We ran DFT (r2SCAN) on Y3AgGa3Ge2 (P-62m) and found that its formation energy relative to the convex hull is 80 meV/atom, its atomization energy per atom is 4.17 eV/atom, its Fermi-level density of states is 0.38 per eV per atom, its unenhanced Sommerfeld coefficient γ is 8.01 mJ/(mol K²) and its theoretical density is 6.59 g/cc.

We ran DFT (r2SCAN) on Ba3Al2N4 (No. 52) and found that its phonon entropy S_ph(50 K) is 29.7 J/(mol K), its phonon entropy S_ph(100 K) is 78.3 J/(mol K), its phonon entropy S_ph(200 K) is 160.2 J/(mol K), its phonon entropy S_ph(298 K) is 225.9 J/(mol K), its phonon entropy S_ph(600 K) is 363.6 J/(mol K) and its phonon entropy S_ph(1000 K) is 473.4 J/(mol K).